DFT results

r2SCAN meta-GGA predicts that largely disordered BaPt/ZrO2, with 2 interfacial O atoms per nm² (remark: a learned potential made the glass; this method failed its lab check) has an effective work function of the metal on the dielectric of 3.553 eV.

r2SCAN meta-GGA gives Zr4AuInC2 (space group #187) a density of states at the Fermi level of 0.50 per eV per atom.

r2SCAN meta-GGA predicts that La4O3N2 (space group C2/m) has a convex hull distance ΔE_hull of 97 meV/atom, a cohesive energy (E_coh) of 6.39 eV atom⁻¹ and a mass density of 6.02 g/cm³.

r2SCAN+rVV10 gives Sr2BiInS5 (space group #36) an EFG Vzz (Bi) of -16.9 ×10²¹ V/m², an EFG asymmetry parameter η at the Bi site of 0.19, a Bi quadrupolar coupling constant CQ (absolute value) of 172 MHz, a highest pure quadrupole resonance frequency of bismuth of 28.7 MHz, an EFG Vzz (In) of 10.3 ×10²¹ V/m² and an EFG asymmetry parameter η at the In site of 0.75.